ordered BeTe$_{0.6}$Se$_{0.4}$ (I$\bar{4}$m2) | r2SCAN+rVV10 | lattice thermal conductivity along a at 300 K by the Boltzmann equation in r2SCAN: 44.35 W/(m K) | lattice thermal conductivity along b at 300 K by the Boltzmann equation in r2SCAN: 44.35 W/(m K) | lattice thermal conductivity along c at 300 K by the Boltzmann equation in r2SCAN: 23.38 W/(m K) | free path beyond which half of the heat is carried at 300 K by the Boltzmann equation in r2SCAN: 120.9 nm | mean lattice thermal conductivity with one isotope of each element at 300 K by the Boltzmann equation in r2SCAN: 52.23 W/(m K) | share of the heat-carrying phonons' scattering that is by four-phonon collisions at 300 K by the Boltzmann equation in r2SCAN: 6.6 %
Li4Ca2MgSi2N6 (C2/m), Na on Ca's site | r2SCAN with HSE06 band edges (remark: further charges may be stable) | emission width at 300 K (electron capture at charge 0): 0.61 eV
RbKS5 (Cm) | HSE06 | electron effective mass: 0.90 m_e
Nb$_2$O$_5$-TiO$_2$ glass (48.5 mol% TiO$_2$, balance Nb$_2$O$_5$) | r2SCAN+rVV10 (remark: a learned potential made the glass) | electronic dielectric constant: 4.83 | static dielectric constant: 26.6
Ba2Sr6Ca3 (R-3m) | r2SCAN | states at the Fermi level: 0.77 per eV per atom
amorphous Cu55Fe21Al19P5 | r2SCAN (remark: a learned potential made the glass) | density: 7.139 g/cm³ | mean coordination: 12.1 | mean bond length: 2.584 Å | formation energy: -0.030 eV/atom
CaMg$_4$Ga intermetallic (Pmma) | r2SCAN | resistivity times mean free path along worst axis: 28.7 ×10⁻¹⁶ Ω m²
lanthanum platinum tin silicide La$_2$Pt$_4$SnSi$_3$ (P$\bar{4}$m2) | r2SCAN | field gradient Vzz (La): 6.61 ×10²¹ V/m² | field gradient's asymmetry (La): 0.11 | quadrupole coupling size (La): 32.9 MHz | highest NQR line (La): 7.05 MHz | field gradient Vzz (Sn): -15.0 ×10²¹ V/m² | field gradient's asymmetry (Sn): 0.00
Ga$_2$Ti$_4$CO (P$\bar{3}$m1) | r2SCAN | interband ε2 (0.5 eV): 62 | interband ε2 (0.75 eV): 47 | interband ε2 (1 eV): 37 | interband ε2 (1.25 eV): 32 | interband ε2 (1.5 eV): 27 | interband ε2 (2 eV): 21
monoclinic Er(NO<sub>3</sub>)<sub>3</sub> (P2<sub>1</sub>/c) | HSE06 (remark: 4f levels left out) | theoretical least direct gap: 5.35 eV
rhombohedral RbLuS$_2$(0001) grown on trigonal TiS$_2$(0001) | r2SCAN+rVV10 with HSE06 band edges | valence offset (film less substrate): 0.0777 eV | conduction offset (film less substrate): 2.70 eV
CsTh$_2$P$_3$O$_{12}$ (C2/c) | r2SCAN | shear modulus: 47 GPa | Young's modulus: 121 GPa
Ti$_2$In$_5$ intermetallic (P4/mbm), (110) surface, TiIn$_2$ termination above 2 In | r2SCAN | surface energy: 1.09 J/m2
rubidium aluminum titanium oxide RbAlTi$_2$O$_6$ (C2/c) | r2SCAN | distance to the next valence band: 0.00 eV
AlHS (Pnnm) | r2SCAN+rVV10 | electrons per atom (filled shells, Al 3p): 1.6 | electrons per atom (filled shells, H 1s): 1.2 | band centre from the valence band top (filled shells, H 1s): -1.85 eV | electrons per atom (filled shells, S 3p): 4.7 | band centre from the valence band top (filled shells, S 3p): -2.36 eV
Li7N2Br (Cmmm) | r2SCAN | distance to the next valence band: 0.15 eV
CsFeZrSe3 (P21/m) | r2SCAN+rVV10 | energy above hull: 15 meV/atom | cohesive energy: 4.58 eV/atom | density: 5.22 g/cm³
NaAl(SeO4)2 (C2/m) | r2SCAN | electron density of states mass: 0.59 m_e | effective density of conduction states at 300 K: 1.1e+19 per cm³ | distance to the next conduction band: 1.07 eV | hole mass: 2.2 m_e | hole density of states mass: 3.3 m_e | effective density of valence states at 300 K: 1.5e+20 per cm³
Pt$_3$Si on a HfSiO$_4$ substrate | r2SCAN (remark: a learned potential made the glass; this method failed a lab check: effective work function on HfO₂) | effective work function: 5.16 eV
In incorporated on Ge or Si sites at the SiO$_2$/Si$_{0.75}$Ge$_{0.25}$(001) heterojunction interface, at a coverage of 1.66 × 10¹⁴ atoms cm⁻² | r2SCAN (remark: an idealized interface; this method failed its lab check) | segregation energy (from the interior of Si0.75Ge0.25): -0.12 eV
LuAG (Al$_5$Lu$_3$O$_{12}$) | r2SCAN | depth of the self-trapped electron's level: 1.20 eV | electron self-trapping energy: 0.24 eV
Sr4CdZn (P4/mmm) | r2SCAN | interband ε2 (3 eV): 3.5 | interband ε2 (5 eV): 3.2
Ga$_4$AgP$_3$Se$_2$ (R3m) | r2SCAN+rVV10 | magnetic moment: 0.00 μB/atom
ruthenium titanium silicide Ru$_2$TiSi (Fm$\bar{3}$m), (100) surface, a half-occupied layer of Ru termination above TiSi | r2SCAN | outer atoms move out from slab middle (Ru): -0.23 Å